DFT results

* TbScO3 (Pnma): PBE unit cell volume (Z = 4) 251.2 Å³, volume per atom 12.56 Å³
* orthorhombic Mg$_3$Hf$_3$Cu$_3$Zn$_2$In (Imm2, no. 44): PBEsol unit cell volume (Z = 2) 403.1 Å³